{"compound": "Na₄TlY₃O₈", "space_group": "R-3m", "method": "r2SCAN meta-GGA", "band gap Eg neglecting spin-orbit coupling (r2SCAN) [eV]": 2.14}
{"compound": "Sr₂Zn₃O₅", "system": "(010) slab, about 8 Å thick (on the ordered crystal's own axes), with Mg for the outermost Zn", "method": "HSE06 hybrid DFT", "calculated E_gap [eV]": 3.18}
{"compound": "C₁₄H₁₆MnN₂O₆", "space_group": "P2₁/c", "method": "r²SCAN+rVV10", "K0 [GPa]": 20}
{"compound": "Sc₆WO₁₂", "space_group": "R-3", "method": "r2SCAN meta-GGA", "electron polaron level below the CBM [eV]": 1.72, "electron self-trapping energy [eV]": 0.81, "self-trapping energy of a metal- or metalloid-centered electron polaron [eV]": 0.81}
{"compound": "Na₂Se·5H₂O", "space_group": "Cmcm", "method": "r²SCAN+rVV10", "E_above_hull [meV/atom]": 0.0, "cohesive energy [eV per atom]": 3.49, "ρ [g/cm³]": 1.99}
{"compound": "GdFeO3-type SrRuO₃(010) with a full-Heusler Co₂FeAl(100) overlayer", "method": "r²SCAN+rVV10", "ideal work of separation (W_sep) [J m-2]": 4.38, "shortest distance across the interface [Å]": 1.80, "contact potential difference [eV]": -0.69}
{"compound": "NiAuTe", "space_group": "P4/nmm", "method": "MACE-MPA-0 (machine-learned potential)", "frequency of the lowest Γ-point optical mode (negative values denote imaginary frequencies) [cm⁻¹]": 31.03}
{"compound": "Ba₃CaRu₂O₉", "space_group": "P-3m1", "method": "HSE06 hybrid DFT", "calculated direct gap Eg^dir [eV]": 2.63}
{"compound": "Rh₂TaGe", "space_group": "Cmcm", "method": "r2SCAN meta-GGA", "per-atom electron population of the occupied Rh(4d) states": 8.3, "barycentre of the filled part of the Rh 4d band referenced to the Fermi energy [eV]": -3.34, "per-atom electron population of the occupied Ta(5d) states": 3.7, "barycentre of the filled part of the Ta 5d band referenced to the Fermi energy [eV]": -3.31, "per-atom electron population of the occupied Ge(4s) states": 1.3, "barycentre of the filled part of the Ge 4s band referenced to the Fermi energy [eV]": -10.09}
{"compound": "triclinic WO₃(001) slab", "system": "terminated by O over WO₂", "method": "r2SCAN meta-GGA", "occupied surface-state energy referenced to the valence band top [eV]": 0.18, "depth of empty surface states below the conduction band minimum [eV]": 0.54, "average surface stress (fxx + fyy)/2 (positive in tension) [N/m]": 1.3}
{"compound": "BaZn₃", "space_group": "Pmmn", "method": "r2SCAN meta-GGA", "average Bader volume per Ba atom [Å³]": 31.4, "average Bader volume per Zn atom [Å³]": 22.0}
{"compound": "Sr₂NdCu₂NbO₈", "space_group": "I4/mcm", "method": "r2SCAN meta-GGA", "remark": "4f levels left out; 4f moments left out", "pressure derivative of the band gap [meV/GPa]": 4.0, "calculated volume deformation potential of the band gap aV [eV]": -0.57, "calculated hydrostatic deformation potential of the lowest direct gap (dE/d ln V) [eV]": 0.05, "normalized volume derivative of the magnetic moment, (V/M)(dM/dV)": 0.27, "modulus of hydrostatic compression [GPa]": 141}
{"compound": "C₆H₄BrCu₂N₅", "space_group": "Cc", "method": "r²SCAN+rVV10", "C11 [GPa]": 202, "C12 [GPa]": 22.0, "C13 [GPa]": 23.3, "C22 [GPa]": 24.2, "C23 [GPa]": 11.8, "C33 [GPa]": 83.9}
{"compound": "TaNiAu2", "space_group": "P4mm", "method": "r2SCAN meta-GGA", "real part of the dielectric function at 633 nm": -12, "imaginary part of the dielectric constant at a wavelength of 633 nm": 19}
{"compound": "La₁₂Fe₆Ga", "space_group": "Im-3", "method": "r2SCAN meta-GGA", "shortest Fe–Fe distance [Å]": 2.23, "minimum La–Fe interatomic distance [Å]": 2.90, "minimum La–Ga interatomic distance [Å]": 3.63}
{"compound": "β-CdP₂", "space_group": "P4₃2₁2", "method": "r²SCAN-L", "enthalpy of formation [eV per atom]": -0.18}